{"formula": "InW₂N₅", "sg": "P-3", "xc": "DFT (r2SCAN)", "unit-cell volume (80 atoms) [Å³]": 1273}
{"formula": "Ba₃SeTe₂", "sg": "P-3m1", "xc": "MACE-MPA-0 (machine-learned potential)", "unit-cell volume (Z = 1) [Å³]": 251.2}